Simulation summary

r2SCAN+D4 run on cubic zirconia [Fm-3m] finished: a-axis length = 5.080 angstrom; vs experiment: a = 5.07 Å (fluorite)